Computed values

TiVC (Pnma) was studied in r²SCAN, where its 3d-projected local density of states at the Fermi level per eV per titanium atom equals 0.56, its 3d-projected local density of states at the Fermi level per eV per vanadium atom equals 0.83 and its 2p-projected local density of states at the Fermi level per eV per carbon atom equals 0.060.